DFT-r2SCAN run on Ba4Re2O9(BO3) (Cm) finished: distance between the nearest boron and oxygen atoms = 1.38 Å, distance between the nearest rhenium and oxygen atoms = 1.76 Å, distance between the nearest barium and oxygen atoms = 2.66 Å
r2SCAN+rVV10 run on CuBr2·4H2O (P21/c) finished: distance between the nearest oxygen and hydrogen atoms = 0.98 Å, distance between the nearest copper and oxygen atoms = 1.96 Å, distance between the nearest hydrogen and bromine atoms = 2.39 Å
DFT-r2SCAN run on SrCa6La (#12) finished: shortest Ca–Ca distance = 3.82 Å, distance between the nearest calcium and lanthanum atoms = 3.87 Å, distance between the nearest strontium and calcium atoms = 4.00 Å
r2SCAN+U run on Cs6NpO6 (#148) finished: distance between the nearest neptunium and oxygen atoms = 2.10 Å, distance between the nearest cesium and oxygen atoms = 2.84 Å
r2SCAN+rVV10 run on CsK2Na3Cl6 (C2/m) finished: distance between the nearest sodium and chlorine atoms = 2.76 Å, distance between the nearest potassium and chlorine atoms = 3.10 Å, distance between the nearest cesium and chlorine atoms = 3.27 Å
DFT-r2SCAN run on MgMoO4 (#63) finished: distance between the nearest molybdenum and oxygen atoms = 1.73 Å, distance between the nearest magnesium and oxygen atoms = 2.06 Å
DFT-r2SCAN run on K2CaNb2O7 (#139) finished: distance between the nearest niobium and oxygen atoms = 1.85 Å, distance between the nearest calcium and oxygen atoms = 2.71 Å, distance between the nearest potassium and oxygen atoms = 2.74 Å
DFT-r2SCAN run on Nb2V3Mo6 (#12) finished: shortest Mo–Mo distance = 2.63 Å, distance between the nearest vanadium and molybdenum atoms = 2.65 Å, distance between the nearest niobium and vanadium atoms = 2.72 Å
r2SCAN+rVV10 run on Cu3TiTe3Se (R3m) finished: distance between the nearest copper and selenium atoms = 2.42 Å, distance between the nearest titanium and selenium atoms = 2.42 Å, distance between the nearest copper and tellurium atoms = 2.57 Å
DFT-r2SCAN run on CsZnF3 (#194) finished: distance between the nearest zinc and fluorine atoms = 2.04 Å, distance between the nearest cesium and fluorine atoms = 3.14 Å
DFT-r2SCAN run on Nb2Ga3Al4 (#12) finished: shortest Ga–Ga distance = 2.64 Å, distance between the nearest niobium and gallium atoms = 2.67 Å, shortest Al–Al distance = 2.70 Å
DFT-r2SCAN run on CaCuSn2 (#11) finished: distance between the nearest copper and tin atoms = 2.51 Å, distance between the nearest calcium and tin atoms = 3.37 Å